Computed values

SnCuF₆ in #2 by N12-SX → largest local magnetic moment (spin contribution) 0.864 μ_B